Positive charge carriers (holes) in Ca2NbN3 (C2/c, monoclinic) was studied in r2SCAN + SOC, where its Seebeck coefficient at 600 K and a carrier concentration of 1e+18 cm⁻³ equals 552 μV/K, its Seebeck coefficient at 600 K and a carrier concentration of 1e+19 cm⁻³ equals 356 μV/K, its Seebeck coefficient at 600 K and a carrier concentration of 1e+20 cm⁻³ equals 173 μV/K and its Seebeck coefficient at 600 K and a carrier concentration of 1e+21 cm⁻³ equals 55 μV/K.